Simulation summary

DFT-r2SCAN gives VNiRuAl in F-43m a distance to the convex hull of 65 meV atom⁻¹, an atomisation energy per atom of 5.34 eV/atom, an electronic DOS g(E$_{F}$) of 0.21 per eV per atom, a band value of the electronic specific heat coefficient of 2.00 mJ/(mol K²) and a theoretical density of 7.73 g/cm3.
DFT-r2SCAN predicts that Ni4PtIn in F-43m has a distance to the convex hull of 135 meV atom⁻¹, an atomisation energy per atom of 4.52 eV/atom, an electronic DOS g(E$_{F}$) of 0.79 per eV per atom, a band value of the electronic specific heat coefficient of 11.16 mJ/(mol K²), a theoretical density of 11.89 g/cm3 and a formation energy with SOC of -0.069 eV/atom.
As measured, Fe3Si (Fm-3m) has a density of 7.191 g/cm³ (single crystal, 293 K). DFT-r2SCAN gives D03 triiron silicide (Fe3Si) a distance to the convex hull of 15 meV atom⁻¹, an atomisation energy per atom of 4.87 eV/atom, an electronic DOS g(E$_{F}$) of 0.69 per eV per atom, a band value of the electronic specific heat coefficient of 6.48 mJ/(mol K²) and a theoretical density of 7.31 g/cm3.
DFT-r2SCAN predicts that La$_{2}$AuGe$_{3}$ in Fmmm has a distance to the convex hull of 10 meV atom⁻¹, an atomisation energy per atom of 4.70 eV/atom, an electronic DOS g(E$_{F}$) of 0.34 per eV per atom, a band value of the electronic specific heat coefficient of 4.80 mJ/(mol K²), a theoretical density of 8.07 g/cm3 and a formation energy with SOC of -0.892 eV/atom.
In the lab, K (Im-3m) shows a cohesive energy of 90 kJ/mol and a density of 0.862 g/cm³ (at STP). In the lab, K (bcc, Im-3m) shows a Sommerfeld coefficient of 2.08 mJ/(mol K²) (low-temperature heat capacity). DFT-r2SCAN predicts that K in Cmcm has a distance to the convex hull of 0.0 meV atom⁻¹, an atomisation energy per atom of 0.85 eV/atom, an electronic DOS g(E$_{F}$) of 0.74 per eV per atom, a band value of the electronic specific heat coefficient of 1.75 mJ/(mol K²) and a theoretical density of 0.85 g/cm3.
DFT-r2SCAN predicts that Hf$_{2}$TiRu$_{3}$ in P4/mmm has a distance to the convex hull of 26 meV atom⁻¹, an atomisation energy per atom of 6.88 eV/atom, an electronic DOS g(E$_{F}$) of 0.20 per eV per atom, a band value of the electronic specific heat coefficient of 2.88 mJ/(mol K²), a theoretical density of 12.2 g/cm3 and a formation energy with SOC of -0.836 eV/atom.
DFT-r2SCAN predicts that SrPt$_{2}$Ga in R$\bar{3}$m has a distance to the convex hull of 2 meV atom⁻¹, an atomisation energy per atom of 4.94 eV/atom, an electronic DOS g(E$_{F}$) of 0.38 per eV per atom, a band value of the electronic specific heat coefficient of 3.60 mJ/(mol K²), a theoretical density of 11.85 g/cm3 and a formation energy with SOC of -0.914 eV/atom.
DFT-r2SCAN gives HoPt$_{2}$Si$_{2}$ in P4/nmm (remark: 4f levels left out) a distance to the convex hull of 0.0 meV atom⁻¹, an electronic DOS g(E$_{F}$) of 0.44 per eV per atom, a band value of the electronic specific heat coefficient of 5.15 mJ/(mol K²), a theoretical density of 11.95 g/cm3 and a formation energy with SOC of -1.134 eV/atom.
DFT-r2SCAN predicts that SrNiGa$_{3}$ in I4mm has a distance to the convex hull of 69 meV atom⁻¹, an atomisation energy per atom of 3.45 eV/atom, an electronic DOS g(E$_{F}$) of 0.48 per eV per atom, a band value of the electronic specific heat coefficient of 5.60 mJ/(mol K²) and a theoretical density of 6.17 g/cm3.
DFT-r2SCAN predicts that Sr$_{2}$Pd$_{4}$AgIn$_{3}$ in P$\bar{4}$m2 has a distance to the convex hull of 59 meV atom⁻¹, an atomisation energy per atom of 3.60 eV/atom, an electronic DOS g(E$_{F}$) of 0.46 per eV per atom, a band value of the electronic specific heat coefficient of 10.9 mJ/(mol K²) and a theoretical density of 7.59 g/cm3.
DFT-r2SCAN predicts that CaIrIn$_{4}$ in Pmma has a distance to the convex hull of 0.0 meV atom⁻¹, an atomisation energy per atom of 3.60 eV/atom, an electronic DOS g(E$_{F}$) of 0.21 per eV per atom, a band value of the electronic specific heat coefficient of 2.94 mJ/(mol K²), a theoretical density of 8.26 g/cm3 and a formation energy with SOC of -0.462 eV/atom.
DFT-r2SCAN gives InHfS$_{2}$ in R3m a distance to the convex hull of 70 meV atom⁻¹, an atomisation energy per atom of 4.95 eV/atom, an electronic DOS g(E$_{F}$) of 0.42 per eV per atom, a band value of the electronic specific heat coefficient of 3.92 mJ/(mol K²), a theoretical density of 6.27 g/cm3 and a formation energy with SOC of -1.280 eV/atom.
DFT-r2SCAN gives Sr$_{4}$Rh$_{2}$Ga$_{3}$ in C2/m a distance to the convex hull of 67 meV atom⁻¹, an atomisation energy per atom of 3.47 eV/atom, an electronic DOS g(E$_{F}$) of 0.55 per eV per atom, a band value of the electronic specific heat coefficient of 11.61 mJ/(mol K²) and a theoretical density of 5.28 g/cm3.
DFT-r2SCAN predicts that Mg$_{3}$Rh$_{2}$IrSn$_{3}$ in P$\bar{6}$2m has a distance to the convex hull of 92 meV atom⁻¹, an atomisation energy per atom of 4.07 eV/atom, an electronic DOS g(E$_{F}$) of 0.41 per eV per atom, a band value of the electronic specific heat coefficient of 8.82 mJ/(mol K²), a theoretical density of 8.68 g/cm3 and a formation energy with SOC of -0.404 eV/atom.
DFT-r2SCAN predicts that La$_{2}$Zn$_{3}$Si$_{6}$ in Cmcm has a distance to the convex hull of 46 meV atom⁻¹, an atomisation energy per atom of 4.06 eV/atom, an electronic DOS g(E$_{F}$) of 0.24 per eV per atom, a band value of the electronic specific heat coefficient of 6.3 mJ/(mol K²) and a theoretical density of 5.03 g/cm3.
DFT-r2SCAN predicts that Hf$_{5}$NbRu$_{6}$ in Immm has a distance to the convex hull of 18 meV atom⁻¹, an atomisation energy per atom of 7.09 eV/atom, an electronic DOS g(E$_{F}$) of 0.35 per eV per atom, a band value of the electronic specific heat coefficient of 10.0 mJ/(mol K²), a theoretical density of 13.24 g/cm3 and a formation energy with SOC of -0.763 eV/atom.
DFT-r2SCAN predicts that La$_{3}$Cu$_{2}$Ga in Cmmm has a distance to the convex hull of 77 meV atom⁻¹, an atomisation energy per atom of 4.01 eV/atom, an electronic DOS g(E$_{F}$) of 0.85 per eV per atom, a band value of the electronic specific heat coefficient of 12.06 mJ/(mol K²) and a theoretical density of 6.76 g/cm3.
r2SCAN+rVV10 predicts that Pt$_{3}$Rh$_{2}$Se$_{10}$ in P$\bar{3}$m1 has a distance to the convex hull of 27 meV atom⁻¹, an atomisation energy per atom of 4.25 eV/atom, an electronic DOS g(E$_{F}$) of 0.30 per eV per atom, a band value of the electronic specific heat coefficient of 10.5 mJ/(mol K²), a theoretical density of 8.64 g/cm3 and a formation energy with SOC of -0.444 eV/atom.
DFT-r2SCAN gives YPd$_{5}$Ag$_{2}$ in I4/mmm a distance to the convex hull of 8 meV atom⁻¹, an atomisation energy per atom of 4.27 eV/atom, an electronic DOS g(E$_{F}$) of 0.33 per eV per atom, a band value of the electronic specific heat coefficient of 6.24 mJ/(mol K²) and a theoretical density of 10.43 g/cm3.
DFT-r2SCAN gives Y2Ni5Cu5 in Pmmm a distance to the convex hull of 0.0 meV atom⁻¹, an atomisation energy per atom of 4.50 eV/atom, an electronic DOS g(E$_{F}$) of 0.36 per eV per atom, a band value of the electronic specific heat coefficient of 10.1 mJ/(mol K²) and a theoretical density of 7.93 g/cm3.
DFT-r2SCAN gives TiV$_{4}$Ir$_{5}$ in Pmma a distance to the convex hull of 50 meV atom⁻¹, an atomisation energy per atom of 6.53 eV/atom, an electronic DOS g(E$_{F}$) of 0.52 per eV per atom, a band value of the electronic specific heat coefficient of 12.3 mJ/(mol K²), a theoretical density of 14.46 g/cm3 and a formation energy with SOC of -0.629 eV/atom.
DFT-r2SCAN predicts that Ce4OS6 in P63mc has a distance to the convex hull of 12 meV atom⁻¹, an atomisation energy per atom of 5.79 eV/atom, an electronic DOS g(E$_{F}$) of 1.32 per eV per atom, a band value of the electronic specific heat coefficient of 34.2 mJ/(mol K²) and a theoretical density of 5.26 g/cm3.
DFT-r2SCAN gives Y2Pd4AlGe3 in P-4m2 a distance to the convex hull of 52 meV atom⁻¹, an atomisation energy per atom of 4.86 eV/atom, an electronic DOS g(E$_{F}$) of 0.50 per eV per atom, a band value of the electronic specific heat coefficient of 11.8 mJ/(mol K²) and a theoretical density of 7.75 g/cm3.
DFT-r2SCAN predicts that ScCuBi2 in P4/nmm has a distance to the convex hull of 162 meV atom⁻¹, an atomisation energy per atom of 3.39 eV/atom, an electronic DOS g(E$_{F}$) of 0.32 per eV per atom, a band value of the electronic specific heat coefficient of 3.04 mJ/(mol K²), a theoretical density of 9.53 g/cm3 and a formation energy with SOC of -0.227 eV/atom.
DFT-r2SCAN gives MnFeRuGa in Cm a distance to the convex hull of 85 meV atom⁻¹, an atomisation energy per atom of 4.42 eV/atom, an electronic DOS g(E$_{F}$) of 0.41 per eV per atom, a band value of the electronic specific heat coefficient of 3.92 mJ/(mol K²) and a theoretical density of 8.87 g/cm3.
DFT-r2SCAN predicts that BaSr$_{2}$LaRh in P4/mmm has a distance to the convex hull of 109 meV atom⁻¹, an atomisation energy per atom of 3.22 eV/atom, an electronic DOS g(E$_{F}$) of 0.82 per eV per atom, a band value of the electronic specific heat coefficient of 9.65 mJ/(mol K²) and a theoretical density of 4.31 g/cm3.
DFT-r2SCAN gives Ti$_{2}$VRu in P4/mmm a distance to the convex hull of 0.0 meV atom⁻¹, an atomisation energy per atom of 5.53 eV/atom, an electronic DOS g(E$_{F}$) of 0.59 per eV per atom, a band value of the electronic specific heat coefficient of 5.52 mJ/(mol K²) and a theoretical density of 6.82 g/cm3.
DFT-r2SCAN gives Sc3Zr2 in C2/m a distance to the convex hull of 36 meV atom⁻¹, an atomisation energy per atom of 4.67 eV/atom, an electronic DOS g(E$_{F}$) of 0.82 per eV per atom, a band value of the electronic specific heat coefficient of 9.70 mJ/(mol K²) and a theoretical density of 4.36 g/cm3.
DFT-r2SCAN gives Mg$_{3}$Pt$_{2}$In in Fd$\bar{3}$m a distance to the convex hull of 37 meV atom⁻¹, an atomisation energy per atom of 3.84 eV/atom, an electronic DOS g(E$_{F}$) of 0.40 per eV per atom, a band value of the electronic specific heat coefficient of 5.70 mJ/(mol K²), a theoretical density of 8.46 g/cm3 and a formation energy with SOC of -0.668 eV/atom.
DFT-r2SCAN predicts that Sc$_{2}$TiNbGe$_{2}$ in P$\bar{4}$m2 has a distance to the convex hull of 0.0 meV atom⁻¹, an atomisation energy per atom of 5.26 eV/atom, an electronic DOS g(E$_{F}$) of 0.58 per eV per atom, a band value of the electronic specific heat coefficient of 8.22 mJ/(mol K²) and a theoretical density of 5.56 g/cm3.
DFT-r2SCAN predicts that TiIr$_{4}$Zn$_{2}$Ge in P4/mmm has a distance to the convex hull of 35 meV atom⁻¹, an atomisation energy per atom of 5.52 eV/atom, an electronic DOS g(E$_{F}$) of 0.26 per eV per atom, a band value of the electronic specific heat coefficient of 4.96 mJ/(mol K²), a theoretical density of 15.26 g/cm3 and a formation energy with SOC of -0.498 eV/atom.
DFT-r2SCAN predicts that Ca$_{2}$Mg in Cmcm has a distance to the convex hull of 43 meV atom⁻¹, an atomisation energy per atom of 1.98 eV/atom, an electronic DOS g(E$_{F}$) of 0.88 per eV per atom, a band value of the electronic specific heat coefficient of 6.21 mJ/(mol K²) and a theoretical density of 1.64 g/cm3.